DFT results

Zn0.5Mn0.5V2O4 (I41/a), random alloy; r2SCAN+U; mean nearest neighbour distances (Zn–O) 1.97 Å; mean nearest neighbour distances (Mn–O) 2.03 Å
HfSTe (P-3m1, No. 164), random solid solution; r2SCAN+rVV10; mean nearest neighbour distances (Hf–S) 2.54 Å; mean nearest neighbour distances (Hf–Te) 2.88 Å